DFT results

Within HSE06 defect energies in mass action, SiC (polytype 4H, dopant Al, dopant concentration 10^20.7/cm³, growth temp. 2200 °C, anion share 1) (remark: in holes, at the solubility limit) is found to have a log10 of the doping limit per cubic centimeter of 19.38.

Na₂BaOsH₆ (space group F-43m, #216) was studied in r2SCAN, where its ε(0) equals 11.5.

CsLuF₄ (space group Cmcm, #63) was studied in r2SCAN, where its computed bandgap energy equals 6.15 eV.

Within r2SCAN, LiLuPtIn (space group F-43m, #216) is found to have an E_f of -0.86 eV per atom.

tantalum dioxychloride (TaO₂Cl) (space group Cmcm, #63) was studied in r2SCAN+rVV10, where its crystallographic density Dx equals 5.75 g/cc, its energy relative to competing phases equals 22 meV/atom and its cohesive energy Ec equals 6.51 eV per atom.

RuPo₂ (space group Pbcn, #60) (temperature: 300) was studied in Boltzmann equation in PET-MAD, on a structure that the potential relaxed and DFT didn't, where its proportion of lattice thermal conductivity due to interband phonon tunnelling at 300 K (Boltzmann transport, machine-learned interatomic potential) equals 1 %, its relative contribution of four-phonon processes to the scattering of heat-carrying modes at 300 K, from the Boltzmann transport equation with a machine-learned potential equals 5 % and its phonon MFP at 50% of cumulative κL at 300 K from the Boltzmann transport equation with an MLIP equals 72.3 nm.

Mn₃Co₄ (space group R-3, #148) was studied in r2SCAN, where its crystallographic density Dx equals 8.24 g/cc, its cohesive energy Ec equals 4.21 eV per atom and its density of states at the Fermi energy equals 0.68 per eV per atom.

Li₅Yb₂PbBi₂ (space group I4mm, #107) was studied in r2SCAN+rVV10, where its E_f equals -0.68 eV per atom.

Within r2SCAN, Ca₃La₂Zn₅Se₄ (space group R-3m, #166) is found to have a crystallographic density Dx of 5.28 g/cc, an energy relative to competing phases of 30 meV/atom, a cohesive energy Ec of 3.69 eV per atom and a density of states at the Fermi energy of 0.37 per eV per atom.

CuPt-ordered Ga₀.₅Al₀.₅As was studied in GW (G0W0@PBE), where its computed minimum direct energy gap equals 1.746 eV.

Within PBE, an atomically thin sheet of TiSnSSe₃ (+2% uniaxial strain along a shortest lattice vector) is found to have a wavenumber of the lowest-lying optical phonon at the Brillouin zone centre (negative if imaginary) of 53.73 cm^-1.

Within r2SCAN+U, NaNi₂O₄ (space group P2₁/m, #11) is found to have a crystallographic density Dx of 4.43 g/cc and an energy relative to competing phases of 5 meV/atom.